Task: estimate the r²SCAN result for Ca2Cu3NiSn4 (space group P-4m2).
Answer: Ca 3d PDOS at E_F (states/eV/Ca atom) 0.36, Ni 3d PDOS at E_F (states/eV/Ni atom) 0.72, Cu 3d PDOS at E_F (states/eV/Cu atom) 0.11, Sn 5s PDOS at E_F (states/eV/Sn atom) 0.070 and Sn 5p PDOS at E_F (states/eV/Sn atom) 0.46

Task: estimate the r²SCAN result for CuMgZn (space group Imma).
Answer: occupation n_3d per Cu atom 9.8, normalized first moment of the occupied Cu 3d projected density of states about E_F -3.23 eV, occupation n_3d per Zn atom 10 and normalized first moment of the occupied Zn 3d projected density of states about E_F -7.62 eV

Task: estimate the r²SCAN result for Y2Cu3AgGa4 (space group P-4m2).
Answer: imaginary part of the interband dielectric function at 3 eV 8.1 and imaginary part of the interband dielectric function at 5 eV 8.0

Task: estimate the r²SCAN+U+rVV10 result for Mn2O6Ti (space group C2/m).
Answer: mean Mn spin moment together with the spin it induces in its surroundings 3 Bohr magnetons

Task: estimate the r²SCAN result for InYbZn (space group P63/mmc).
Answer: density of states at the Fermi level with spin-orbit coupling 1.12 per eV per atom

Task: estimate the r²SCAN+rVV10 result for Ta2SiTe4 (space group P21/c).
Answer: ⟨q_Bader⟩(Ta) 1.15 e, ⟨q_Bader⟩(Si) -0.11 e and ⟨q_Bader⟩(Te) -0.55 e

Q: What does r²SCAN give for Co2FeRhSe6 (space group R3)?
A: The magnetic moment is 0.08 μB per atom.

Task: estimate the r²SCAN+U result for Fe3O8RhZn2 (space group R-3m).
Answer: dω/dP of the highest-frequency phonon 5.0 cm-1/GPa, −∂ln ν/∂ln V for the topmost phonon mode 1.45, minimum mode Grüneisen parameter for frequencies at or above 50 cm-1 -1.1 and bulk modulus B 189 GPa

Task: estimate the r²SCAN+rVV10 with HSE06 band edges result for interstitial S in ZrS2 (space group P63mc) (in the growth that favours it most).
Answer: defect formation energy E^f for a mid-gap Fermi level 1.34 eV

Q: What does r²SCAN give for Ca2NiPd3Sn4 (space group P-4m2)?
A: The ⟨q_Bader⟩(Ca) is 1.45 e, the ⟨q_Bader⟩(Ni) is -0.42 e, the ⟨q_Bader⟩(Pd) is -0.98 e and the ⟨q_Bader⟩(Sn) is 0.11 e.

Task: estimate the PBE0 result for Ba replacing Hf complexed with F replacing O (Ba_Hf–F_O) in monoclinic HfO2 (remark: the host may rearrange around Ba_Hf–F_O(+1); the host may rearrange around Ba_Hf(0)).
Answer: complex binding energy for Ba_Hf⁰ + F_O⁺¹ → (Ba_Hf–F_O)⁺¹ (energy released on pairing) 0.65 eV

Q: What does r²SCAN give for BF10PSr (space group P-62m) (remark: has imaginary modes)?
A: The largest imaginary phonon frequency is -45 cm^-1, the maximum phonon wavenumber is 1151 cm^-1 and the maximum longitudinal phonon frequency at the Gamma point is 1135 cm^-1.

Task: estimate the r²SCAN result for Ag2AlCaGa (space group Imm2).
Answer: bare plasma frequency ω_pl 5.98 eV, rms electron group velocity at E_F 7.37 ×10⁵ m/s, λ × ρ_0 11.4 ×10⁻¹⁶ Ω m², lowest Drude plasma frequency 5.65 eV, maximum plasma energy ħω_p 6.22 eV and resistivity scaling figure of merit ρλ for the best axis 11.1 ×10⁻¹⁶ Ω m²

Task: estimate the r²SCAN result for CuLa2Zn16 (space group R3m).
Answer: imaginary part of the interband dielectric function at 3 eV 12 and imaginary part of the interband dielectric function at 5 eV 6.6

Task: estimate the r²SCAN+rVV10 result for Pm-3m Ni3Si(100) on C2/c Y2SiO5(20-1).
Answer: d_min (film–substrate) 1.90 Å and interface dipole potential step ΔV 1.36 eV

Q: What does rVV10 give for Pt3Se8Ta (space group C2/m) (-1.6% [001] uniaxial strain)?
A: The N(E) within ~0.4 eV of E_F is 0.338 states/eV per atom, the energy difference ΔE with respect to the unstrained lattice is 1.438 meV atom⁻¹ and the uniaxial stress (tension positive) is -1.337 GPa.

Task: estimate the r²SCAN+U+rVV10 result for Br2MnO2Sn2 (space group C2/m).
Answer: magnetic moment 0.00 μB per atom

Task: estimate the r²SCAN+rVV10 result for Cl6CuPb2 (space group P21/c).
Answer: volume 24.5 Å³ per atom

Q: What does r²SCAN give for B6GaHf2 (space group P6/mmm)?
A: The basal-plane resistivity due to electron-phonon scattering at 300 K is 17.80 uOhm cm, the phonon-limited electrical resistivity ρ_c at 300 K is 14.34 uOhm cm, the λ_e-ph is 0.525 and the average distance an electron travels between collisions at 300 K is 8.499 nm.

Task: estimate the r²SCAN+rVV10 result for C8H19NO8 (space group P-1).
Answer: average electron effective mass 15.00 m₀

Task: estimate the r²SCAN+rVV10 result for I2OSr2 (space group Ibam).
Answer: bulk modulus K 30 GPa

Q: What does r²SCAN+DMFT at 600 K give for BaCoN (space group Pnma)?
A: The share of the density of states projected onto magnetic ions at the poorer gap edge in dynamical mean-field theory (0 if there is no gap or a wide band sets it) is 0.00 %.

Q: What does r²SCAN+rVV10 give for CaGeI4 (space group C2/m)?
A: The magnetic moment is 0.00 μB per atom.

Q: What does r²SCAN give for InY4Zn (space group P4/mmm)?
A: The bulk modulus K is 53 GPa.

Q: What does r²SCAN+rVV10 give for CF5NS2 (space group P-1)?
A: The depth of the hole polaron level is 1.00 eV, the E_ST(h⁺) is 0.43 eV and the hole hopping activation energy E_a is 0.186 eV.

Q: What does PBE give for Cs2CuNbSe4 (space group Fddd)?
A: The ΔH_f is -1.01 eV atom⁻¹.

Q: What does r²SCAN+U give for K2MoO2(PO4) (space group Fmm2)?
A: The d_NN(P–O) is 1.54 Å, the d_NN(Mo–O) is 1.76 Å and the d_NN(K–O) is 2.62 Å.

Q: What does r²SCAN + SOC give for Cu3Se2Te2V (space group Cmm2) (remark: The undoped crystal's own electrons and holes change the coefficient by 10 μV/K or more up to 10¹⁸ per cm³ at 600 K and up to 10¹⁹ at 900 K, and the second set's often at heavier doping and lower temperature too. Those values hang on the gap, and on giving electrons and holes the same relaxation time. r2SCAN usually makes a gap too narrow)?
A: The thermoelectric power of the undoped crystal at 600 K is 379 μV K⁻¹ and the thermoelectric power of the undoped crystal at 900 K is 295 μV K⁻¹.

Task: estimate the r²SCAN result for the (116) surface of Be2PdSe2S (space group P-4m2).
Answer: VBM depth below vacuum 5.78 eV

Task: estimate the r²SCAN result for AuK2P (space group Cmcm).
Answer: mass per unit volume 4.54 g/cc, energy relative to competing phases -60 meV atom⁻¹ and E_coh 2.73 eV atom⁻¹

Task: estimate the r²SCAN result for a neutral Na vacancy (V_Na) in Na6P4W (space group P63mc) (Na-rich chemical potential, lattice site 6c, frac. coords. [0.15, 0.85, 0]).
Answer: E_f (unrelaxed) 2.18 eV and change in total magnetic moment 1 Bohr magnetons

Q: What does r²SCAN give for tin-119 Mössbauer spectra of ordered PdSn0.25Si0.75 (space group Pm)?
A: The isomer shift (IS) at the Sn site relative to CaSnO3 or SnO2 is 1.87 mm/s, the Sn quadrupole splitting is 0.76 mm/s, the principal EFG component V_zz at the Sn site is -9.10 ×10²¹ V/m² and the EFG asymmetry parameter η at the Sn site is 0.12.